DFT results

formula  symmetry  functional  result
AgNi(CO3)2  C2/c  r2SCAN+U  second-order elastic constant C11 138 GPa; second-order elastic constant C12 93.1 GPa; second-order elastic constant C13 101 GPa; second-order elastic constant C22 172 GPa; second-order elastic constant C23 67.0 GPa; second-order elastic constant C33 198 GPa
Ge1 La2 Mo1 O8  I-4  r²SCAN  second-order elastic constant C11 197 GPa; second-order elastic constant C12 125 GPa; second-order elastic constant C13 91.4 GPa; second-order elastic constant C33 186 GPa; second-order elastic constant C44 35.2 GPa; second-order elastic constant C66 47.6 GPa
Ir1 Mn1 O6 Zn1  P-31c  r2SCAN+U  second-order elastic constant C11 323 GPa; second-order elastic constant C12 129 GPa; second-order elastic constant C13 96.6 GPa; second-order elastic constant C33 178 GPa; second-order elastic constant C44 53.5 GPa; second-order elastic constant C15 -18.0 GPa
Ir1 Sb1 Se1  Pca21  r²SCAN  second-order elastic constant C11 293 GPa; second-order elastic constant C12 66.4 GPa; second-order elastic constant C13 67.0 GPa; second-order elastic constant C22 297 GPa; second-order elastic constant C23 66.4 GPa; second-order elastic constant C33 293 GPa
cesium plutonyl chloride (Cs2PuO2Cl4)  C2/m  r2SCAN+rVV10  second-order elastic constant C46 -2.5 GPa
Hf1 Ru6 Zr5  Immm  r²SCAN  second-order elastic constant C11 311 GPa; second-order elastic constant C12 107 GPa; second-order elastic constant C13 167 GPa; second-order elastic constant C22 368 GPa; second-order elastic constant C23 107 GPa; second-order elastic constant C33 309 GPa
Ga2 Ni1  Fm-3m  r²SCAN  second-order elastic constant C11 173 GPa; second-order elastic constant C12 98.1 GPa; second-order elastic constant C44 49.2 GPa
Bi2 Sr2 Te5  P-3m1  r2SCAN+rVV10  second-order elastic constant C11 66.5 GPa; second-order elastic constant C12 17.9 GPa; second-order elastic constant C13 21.9 GPa; second-order elastic constant C33 40.5 GPa; second-order elastic constant C44 25.4 GPa; second-order elastic constant C14 -12.3 GPa
C12H8MnN2Se3Sn  P-1  r2SCAN+rVV10  second-order elastic constant C44 3.0 GPa; second-order elastic constant C55 5.5 GPa; second-order elastic constant C66 10.8 GPa; second-order elastic constant C14 1.1 GPa; second-order elastic constant C15 1.7 GPa; second-order elastic constant C16 -2.7 GPa
Nb1 Pt1 Rh2  P4/mmm  r²SCAN  second-order elastic constant C11 423 GPa; second-order elastic constant C12 201 GPa; second-order elastic constant C13 205 GPa; second-order elastic constant C33 420 GPa; second-order elastic constant C44 172 GPa; second-order elastic constant C66 167 GPa
calcium triphosphide (CaP3)  P-1  r²SCAN  second-order elastic constant C11 131 GPa; second-order elastic constant C12 29.5 GPa; second-order elastic constant C13 24.3 GPa; second-order elastic constant C22 82.0 GPa; second-order elastic constant C23 29.9 GPa; second-order elastic constant C33 127 GPa
Mg2PdPt  I4/mmm  r²SCAN  second-order elastic constant C11 187 GPa; second-order elastic constant C12 71.9 GPa; second-order elastic constant C13 108 GPa; second-order elastic constant C33 136 GPa; second-order elastic constant C44 77.3 GPa; second-order elastic constant C66 59.5 GPa
AuSn  P21/m  r²SCAN  second-order elastic constant C11 115 GPa; second-order elastic constant C12 84.0 GPa; second-order elastic constant C13 60.0 GPa; second-order elastic constant C22 86.8 GPa; second-order elastic constant C23 55.7 GPa; second-order elastic constant C33 143 GPa
La12Ni6Au  Im-3  r²SCAN  second-order elastic constant C11 62.2 GPa; second-order elastic constant C12 31.9 GPa; second-order elastic constant C44 10.7 GPa
Ag4 Mg1  C2/m  r²SCAN  second-order elastic constant C44 47.1 GPa; second-order elastic constant C55 31.8 GPa; second-order elastic constant C66 25.3 GPa; second-order elastic constant C15 7.4 GPa; second-order elastic constant C25 12.0 GPa; second-order elastic constant C35 -20.6 GPa
B6 Rh1 Sc2  Pbam  r²SCAN  second-order elastic constant C11 520 GPa; second-order elastic constant C12 96.6 GPa; second-order elastic constant C13 90.9 GPa; second-order elastic constant C22 509 GPa; second-order elastic constant C23 93.8 GPa; second-order elastic constant C33 413 GPa